First-principles data

Q: What does GFN1-xTB (tight binding) give for nickel palladium silicide (Ni3PdSi8) (Pm-3m)?
A: The unit cell volume (Z = 1) is 186.1 Å³.

Task: estimate the r²SCAN result for LaAgBi2 (P4/nmm).
Answer: volume of the unit cell 228.9 Å³ and number of formula units Z 2

Task: estimate the vdW-DF-C09 result for Ba1 Hg1 I2 O2 Pb1 (Cm).
Answer: volume of the unit cell (14 atoms) 372.7 Å³

Task: estimate the HSE06 result for Al2 As1 In1 P2 (Imm2).
Answer: cell volume 274.8 Å³ and number of atoms in the cell 12

Q: What does PBEsol give for Ta5MoSi2 (P-4m2)?
A: The cell volume (8 atoms) is 128.0 Å³.

Q: What does r²SCAN give for Zr2CoCuSn2 (P3m1)?
A: The unit-cell volume is 112.1 Å³, the number of formula units Z is 1 and the volume per atom is 18.68 Å³.

Q: What does r²SCAN give for intermetallic VZrInAl (P4mm)?
A: The unit-cell volume (4 atoms) is 72.10 Å³.

Q: What does PBEsol give for gold aluminum oxide (AuAlO2) (Pna2_1)?
A: The volume of the unit cell (Z = 4) is 219.2 Å³.

Q: What does r2SCAN+U give for magnesium cobalt vanadium oxide (Mg2CoV2O8) (Cmce)?
A: The unit cell volume (Z = 4) is 572.5 Å³ and the volume per atom is 11.01 Å³.

Task: estimate the PET-MAD-S 1.6 (machine-learned potential) result for Ge1 S2 Sc4 Si1 (Cmmm).
Answer: volume of the unit cell 309.7 Å³ and number of atoms in the cell 16

Task: estimate the r²SCAN result for intermetallic Au2Na (Fd-3m).
Answer: volume of the unit cell 483.9 Å³ and number of atoms in the cell 24

Task: estimate the r²SCAN result for Cs1 F1 S1 Sr1 (P4/nmm).
Answer: unit cell volume 218.8 Å³ and number of formula units Z 2

Q: What does PET-OMAD-S (machine-learned potential) give for antiperovskite Ca3NBi (Pm-3m)?
A: The cell volume V is 113.6 Å³ and the number of atoms in the cell is 5.

Task: estimate the r²SCAN result for intermetallic SrCa2PdPt8 (R-3m).
Answer: conventional cell volume (hexagonal axes) 670.7 Å³ and number of atoms in the cell 36

Task: estimate the r²SCAN result for Rb2NaNbO4 (I-42m).
Answer: cell volume 334.3 Å³ and number of formula units Z 2

Q: What does r²SCAN give for Rb2BaPuF8 (I-4m2)?
A: The unit-cell volume is 447.8 Å³, the number of formula units Z is 2 and the volume per atom is 18.66 Å³.